{"compound": "RbAgSO4", "space_group": "P31c", "method": "r2SCAN meta-GGA", "distance to the next valence band [eV]": 0.00}
{"compound": "SnZnP₂O₇", "space_group": "P1̄, #2", "method": "r2SCAN meta-GGA", "distance to the next valence band [eV]": 0.55}
{"compound": "SbPO₄", "space_group": "Pnma, #62", "method": "r²SCAN+rVV10", "distance to the next valence band [eV]": 0.00}
{"compound": "ScRa₂O₃Cl", "space_group": "P4/nmm, #129", "method": "r2SCAN meta-GGA", "distance to the next valence band [eV]": 0.00}
{"compound": "HfAgF₅", "space_group": "Immm, #71", "method": "r2SCAN meta-GGA", "distance to the next valence band [eV]": 0.25}
{"compound": "Rb₂Si₃B₂O₁₀", "space_group": "Fdd2, #43", "method": "r2SCAN meta-GGA", "distance to the next valence band [eV]": 0.00}
{"compound": "OsCs₃H₇", "space_group": "Fmm2, #42", "method": "r2SCAN meta-GGA", "distance to the next valence band [eV]": 0.00}
{"compound": "Sr₂CN₂BrCl", "space_group": "Cm, #8", "method": "r2SCAN meta-GGA", "distance to the next valence band [eV]": 0.02}
{"compound": "Ba₂CsI₅", "space_group": "Immm, #71", "method": "r²SCAN+rVV10", "distance to the next valence band [eV]": 0.10}